DFT results

| Compound | Symmetry | Functional | Remark | Result |
|---|---|---|---|---|
| SmRhSn | P-62m | r2SCAN meta-GGA | - | σ_abs/V for a small spherical nanoparticle in water at λ = 400–700 nm 12 μm²/μm³; σ_abs/V for a small spherical nanoparticle in water at λ = 700–1350 nm 5.6 μm²/μm³ |
| La2Ga2Al intermetallic | P4/mbm | r2SCAN meta-GGA | - | density of electronic states at ε_F 0.77 per eV per atom |
| Ba3Ga2Sb4 | C2/m | r²SCAN + spin-orbit coupling | The undoped crystal's own electrons and holes change the coefficient by 10 μV/K or more up to 10²⁰ per cm³ at 300 K, up to 10²¹ at 600 K and up to 10²¹ at 900 K, and the second set's often at heavier doping and lower temperature too. Those values, of which some even have their sign reversed, hang on the overlap, and on giving electrons and holes the same relaxation time. r2SCAN can close a real gap. HSE06 gives these bands no gap | Seebeck coefficient S of the undoped material in its most conductive direction at room temperature -21 μV/K; Seebeck coefficient S of the undoped material in its most conductive direction at 600 K -23 μV/K; Seebeck coefficient S of the undoped material in its most conductive direction at 900 K -28 μV/K; 300 K undoped thermopower along the axis of second-highest σ 18 μV/K; 600 K undoped thermopower along the axis of second-highest σ 42 μV/K; 900 K undoped thermopower along the axis of second-highest σ 57 μV/K |
| SrMgAu2Al intermetallic | I-4m2 | r2SCAN meta-GGA | - | bandwidth of hyperbolic dispersion 0.00 eV; average interband ε₂ between 800 and 2500 nm 35 |